Simulation summary

Crystal & Symmetry & Functional & Average interband ε₂ between 800 and 2500 nm \\
\hline
ZrV₃C & Pnma, No. 62 & r2SCAN & 41 \\